Simulation summary

Compound & Symmetry & Method & Result \\
\hline
LiRh & P-6m2 & DFT (r2SCAN) & main component V$_{zz}$ of the EFG tensor at Li -0.25 ×10²¹ V/m²; asymmetry parameter of the electric field gradient at Li 0.00; magnitude of e²qQ/h at the Li site 0.244 MHz; Li NQR frequency ν$_{NQR}$ (highest line) 0.122 MHz \\
FrAl$_2$F$_7$ & P2/m & DFT (r2SCAN) & main component V$_{zz}$ of the EFG tensor at Fr -27.4 ×10²¹ V/m²; asymmetry parameter of the electric field gradient at Fr 0.25; main component V$_{zz}$ of the EFG tensor at Al -1.90 ×10²¹ V/m²; asymmetry parameter of the electric field gradient at Al 0.27; magnitude of e²qQ/h at the Al site 6.73 MHz; Al NQR frequency ν$_{NQR}$ (highest line) 1.99 MHz \\
Y$_2$NiAl$_4$Ge$_2$ & I4/mmm & DFT (r2SCAN) & main component V$_{zz}$ of the EFG tensor at Al 3.36 ×10²¹ V/m²; asymmetry parameter of the electric field gradient at Al 0.64; magnitude of e²qQ/h at the Al site 11.9 MHz; Al NQR frequency ν$_{NQR}$ (highest line) 3.35 MHz; main component V$_{zz}$ of the EFG tensor at Ge 2.40 ×10²¹ V/m²; asymmetry parameter of the electric field gradient at Ge 0.00 \\
NaCuNiF$_6$ & P$\bar{3}$1c & r2SCAN+U & main component V$_{zz}$ of the EFG tensor at F 10.5 ×10²¹ V/m²; asymmetry parameter of the electric field gradient at F 0.94 \\
SrPd2Pt3 & P6/mmm & DFT (r2SCAN) & main component V$_{zz}$ of the EFG tensor at Sr 4.55 ×10²¹ V/m²; asymmetry parameter of the electric field gradient at Sr 0.00; magnitude of e²qQ/h at the Sr site 33.6 MHz; Sr NQR frequency ν$_{NQR}$ (highest line) 5.60 MHz; asymmetry parameter of the electric field gradient at Pd 0.00 \\
C$_{40}$H$_{16}$Br$_2$N$_8$O$_2$ & C2 & r2SCAN+rVV10 & main component V$_{zz}$ of the EFG tensor at O 14.8 ×10²¹ V/m²; asymmetry parameter of the electric field gradient at O 0.63; magnitude of e²qQ/h at the O site 9.15 MHz; O NQR frequency ν$_{NQR}$ (highest line) 2.57 MHz; main component V$_{zz}$ of the EFG tensor at Br 73.3 ×10²¹ V/m²; asymmetry parameter of the electric field gradient at Br 0.14 \\
RuRh5 & P4/mmm & DFT (r2SCAN) & main component V$_{zz}$ of the EFG tensor at Ru -0.94 ×10²¹ V/m²; asymmetry parameter of the electric field gradient at Ru 0.00; magnitude of e²qQ/h at the Ru site 10.4 MHz; Ru NQR frequency ν$_{NQR}$ (highest line) 3.13 MHz \\
LaHfGe & I4/mmm & DFT (r2SCAN) & main component V$_{zz}$ of the EFG tensor at La -0.85 ×10²¹ V/m²; asymmetry parameter of the electric field gradient at La 0.00; magnitude of e²qQ/h at the La site 4.23 MHz; La NQR frequency ν$_{NQR}$ (highest line) 0.906 MHz; main component V$_{zz}$ of the EFG tensor at Hf 5.50 ×10²¹ V/m²; asymmetry parameter of the electric field gradient at Hf 0.48 \\